Calculated properties

We ran r2SCAN on Mg2PdSn2 (space group I41/amd, tetragonal) and found that its palladium 4d occupation number per atom is 9.5, its centre of gravity of the occupied Pd 4d states with respect to the Fermi energy is -4.02 eV, its tin 5s occupation number per atom is 1.6, its centre of gravity of the occupied Sn 5s states with respect to the Fermi energy is -7.97 eV, its tin 5p occupation number per atom is 3.4 and its centre of gravity of the occupied Sn 5p states with respect to the Fermi energy is -3.44 eV. When Be2Si2As3P (space group C2, monoclinic) is calculated with HSE06, the clamped-ion dielectric permittivity ε(∞) is 9.11, the index of refraction is 3.02, the optical anisotropy Δn is 0.029, the sub-bandgap reflectance is 0.252 and the electronic polarizability is 25.6 Å³ per formula unit. We ran r2SCANh on LuTa7O19 (space group P-6c2) and found that its calculated energy band gap is 4.66 eV. We ran r2SCAN on Ti4Ni2Pt3 (space group C2/m, monoclinic) and found that its worst-axis resistivity scaling figure of merit ρ0 × λ is 23.3 ×10⁻¹⁶ Ω m². When cubic cesium tin triiodide is calculated with r2SCAN+rVV10, the E_above_hull is 27 meV per atom, the atomisation energy per atom is 2.76 eV atom⁻¹, the theoretical density is 4.51 g cm⁻³ and the SOC-corrected formation energy is -1.027 eV atom⁻¹. We ran SevenNet-0 (machine-learned potential) on IrSbP (space group P21/c) (+0.8% biaxial strain in the (001) plane) and found that its strain energy per atom is 1.055 meV per atom and its average of the two in-plane principal stresses (tension taken as positive) is 1.103 GPa. When TaNi2Se3 (space group P21/m, monoclinic) is calculated with HSE06, the calculated energy band gap is 0.00 eV. We ran r2SCAN on Pb4Rh6O19 (space group I23, cubic) and found that its formation enthalpy is -0.89 eV atom⁻¹. When Ba4Cu2O7 (space group P21/c, monoclinic) is calculated with r2SCAN, the energy separation between the two highest valence bands is 0.00 eV. We ran r2SCAN shifted to the HSE06 gap on BaGd2PtO5 (space group P4/mbm) and found that its optical absorption edge at 1 μm⁻¹ (direct transitions only) is 4.05 eV, its calculated absorption onset relative to the band gap is 0.09 eV, its optical absorption edge at 10 μm⁻¹ (direct transitions only) is 4.37 eV, its absorption coefficient at 589 nm from direct transitions is 0.00 per μm and its maximum theoretical PV efficiency for a 0.5-micrometer-thick absorber (direct absorption only) is 0.0 %. When a neutral Al_Ni center in MgPtNiAl (space group F-43m, cubic) (32-atom cell) is calculated with LDA, the density of states N(E) averaged over approximately EF ± 0.4 eV is 0.418 states/eV per atom. We ran r2SCAN+rVV10 on amorphous Hf59Y31Ta10 oxide (remark: a learned potential made the glass) and found that its isochoric specific heat capacity from harmonic phonons at 500 K is 0.358 J g⁻¹ K⁻¹ and its isochoric specific heat capacity from harmonic phonons at 600 K is 0.369 J g⁻¹ K⁻¹. When TiPdSb (space group P-62m, hexagonal) is calculated with r2SCAN, the DOS at EF is 0.12 per eV per atom. We ran r2SCAN on Sc8InAl2 (space group Immm, orthorhombic) and found that its theoretical density is 3.51 g cm⁻³. We ran r2SCAN+rVV10 on Cs4La3PaS8 (space group R-3m, rhombohedral) and found that its N_5d(EF) of La in states/(eV·La atom) is 0.87, its N_4f(EF) of La in states/(eV·La atom) is 0.065, its N_6d(EF) of Pa in states/(eV·Pa atom) is 0.65, its N_5f(EF) of Pa in states/(eV·Pa atom) is 2.67 and its N_3p(EF) of S in states/(eV·S atom) is 0.047. When MgGeO3(11-1) deposited on Cu2CdGeS4(010) is calculated with r2SCAN+rVV10, the interface separation energy is 0.646 J/m2, the shortest interatomic distance across the interface is 1.96 Å and the interface dipole (ID) is 1.43 eV.